First-principles data

Within r2SCAN meta-GGA, ZrGa2-type TiAl₂ (at a temperature of 600 K) is found to have a cubic forces at classical thermal displacements percent of harmonic of 17, a four phonon percent of heat carrying phonons scattering of 17 and a tunnelling percent of conductivity of 3.
Cu₃Mg₂SbO₆ (space group No. 167) was studied in r2SCAN meta-GGA, where its highest polar longitudinal frequency equals 774 cm-1.
Within r²SCAN+U, MgNiP₄O₁₂ (space group No. 15) is found to have a computed band gap of 4.89 eV.
Within r2SCAN meta-GGA, Ba₂CdS₂F₂ (space group No. 115) is found to have a nearest neighbours (Cd–S) of 2.60 Å and a nearest neighbours (Ba–F) of 2.62 Å.
Within r²SCAN with HSE06 band edges, O vacancy in KTaP2O6(P2O7) (space group P212121) (site 4a at 0.1 0.4 0.92, in the growth that favours it most) (remark: further charges may be stable) is found to have a formation energy with Fermi level at valence band top (charge +2) of -4.24 eV, a formation energy with Fermi level at valence band top (charge +1) of -1.54 eV and a formation energy with Fermi level at valence band top (charge 0) of 0.61 eV.
Within r2SCAN meta-GGA, silicon at the aluminum position (site 2 of 3) in La₂PtPd₃Al₄ (space group No. 115) (substitution level 1/16) is found to have a lattice constant a of 4.393 Å, a lattice constant c of 10.15 Å, a mean distance from the doped site to its 4 nearest neighbours of 2.497 Å and a change in volume per atom of -0.453 %.
Within r2SCAN meta-GGA, Ag3Cd2RuO6 (space group C2/m) is found to have an electron mass (at 20° from [101]) of 1.2 m_e, an electron mass (at 12° from [10−1]) of 1.6 m_e and an electron mass (along b) of 2.6 m_e.
Within BEEF-vdW, LaMgGa2Al (space group I-4m2) is found to have a formation energy of -0.47 eV/atom.
CaNi₄AsP₂ (space group No. 123) was studied in r2SCAN meta-GGA, where its unscreened plasma energy of free electrons equals 4.57 eV, its least unscreened plasma energy over polarisations equals 3.82 eV, its lowest plasmon equals 19.23 eV, its plasmonic quality −ε1/ε2 at 633 nm equals 0.01, its sunlight absorbed by an opaque piece equals 45 % and its daylight through a 10 nm film equals 39 %.
Within r2SCAN meta-GGA, La₂MnRh₂ (space group No. 71) is found to have an elastic constant (C11) of 124 GPa, an elastic constant (C12) of 61.9 GPa, an elastic constant (C13) of 74.7 GPa, an elastic constant (C22) of 127 GPa, an elastic constant (C23) of 49.2 GPa and an elastic constant (C33) of 126 GPa.
Within r²SCAN + spin-orbit coupling, Cu2MgS2 (space group P-3m1) is found to have a undoped Seebeck coefficient with scattering by density of states (900 K) of -731 μV/K.
Within r2SCAN meta-GGA, NbPt₅Al₄ (space group No. 47) is found to have a field gradient Vzz (Nb) of 2.54 ×10²¹ V/m², a field gradient's asymmetry (Nb) of 0.98, a quadrupole coupling size (Nb) of 19.7 MHz and a highest NQR line (Nb) of 3.01 MHz.